Calculated properties

According to r2SCAN, Ta3WS8 [P63/mmc] has a smallest principal value of ħω_p of 0.50 eV, a flat-surface solar absorptance of 70 %, a plasmonic FOM (−Re ε/Im ε) at 633 nm of 0.00, a power reflection coefficient at 633 nm of 22 %, a daylight transmittance at a film thickness of 10 nm of 73 % and a reflectance contrast between polarisations at 633 nm of 9 points. At the HSE06 level, MoSb2O6 [No. 7] shows a theoretical band gap Eg of 2.6 eV.